- Cs$_{3}$HgMn$_{2}$Cl$_{9}$ [R$\bar{3}$m]: r2SCAN+U+rVV10 shifted to the HSE06 gap static refractive index n(0) 1.79, ε$_{inf}$ 3.20, real part of the complex refractive index at 589 nm 1.82, birefringence in the long-wavelength limit 0.021, birefringence value (Δn) at λ = 589 nm 0.022, Abbe number V$_{d}$ 35
- FrYS4 [P4/nbm]: r2SCAN+rVV10 average electron effective mass 0.60 m_0
- lithium trisilicate [Pbcm]: r2SCAN elastic stiffness C44 34.2 GPa, elastic stiffness C55 47.3 GPa, elastic stiffness C66 66.3 GPa
- SrLaCuS$_{3}$ [Pnma]: r2SCAN electron DOS mass m$_{de}$ 1.4 m_0, electron effective density of states (Nc) at 300 K 4e+19 cm⁻³, CB1–CB2 separation 0.17 eV, hole effective mass m$_{h}$* 1.1 m_0, m$_{h}$* (DOS) 1.0 m_0, N$_{V}$ (300 K) 2.6e+19 cm⁻³